Simulation summary

Within PBEsol, LaAg₄Si₂ [I4/mmm, #139] is found to have a cell volume per atom of 18 Å³/atom.

LaScCu2 [P4/mmm] was studied in r2SCAN, where its B0 equals 72 GPa.

Within r2SCAN, Hf₂TcAl(310) surface [Fm3̄m, #225] is found to have a work function φ of 3.8 eV.

Ca2ZnFeSi4O12 [C2] was studied in r²SCAN+U, where its conduction-band effective mass along the [101̄] axis equals 0.42 m_e, its electron effective mass along the b axis equals 0.44 m_e and its me* at 23° from the ab-plane normal equals 0.45 m_e.

Within PBEsol, ordered Al₁.₅In₀.₅S₃ [Cm, #8] ((001) in-plane biaxial strain of +3%) is found to have a calculated minimum direct energy gap of 2.452 eV.

Within r2SCAN, Mg4In3Sn [Pmma] is found to have a plasma frequency ωp of 7.11 eV, a vF,rms of 10.6 ×10⁵ m/s, a ρ0λ product of 11.0 ×10⁻¹⁶ Ω m², a smallest intraband plasma frequency of 6.45 eV, a largest principal plasma frequency of 7.49 eV and a product of bulk resistivity and mean free path (ρ0λ) along the optimal axis of 10.3 ×10⁻¹⁶ Ω m².

Within r2SCAN, YScZr₂Sb₂ [I4mm, #107] is found to have an imaginary dielectric function ε2 (interband only) at 3 eV of 12 and an imaginary dielectric function ε2 (interband only) at 5 eV of 9.4.

Within PET-OMat-S (machine-learned potential), Ru4Al3Ge [P4/mmm] (on the lattice of Fe4Al3Ge) is found to have a lowest zone-center optical phonon frequency (negative if imaginary) of 109.2 1/cm.

Mg₃Ni₄Al [P4/mmm, #123] was studied in r2SCAN, where its L* equals 76, its CIELAB a* equals 4, its b* equals 4 and its CIE 1976 a,b chroma equals 6.

Within r2SCAN, MnRuSn [C2/m] is found to have a B0 of 147 GPa.

Within r2SCAN, MgZr₄Co₂In₄ [P2/m, #10] is found to have a magnetization of 0.021 T and a P(EF) of 5 %.

Within PBEsol, GaNbO4 [I-4] (remark: doubtful) is found to have a longitudinal acoustic velocity (polycrystalline average) of 5.633 km/s.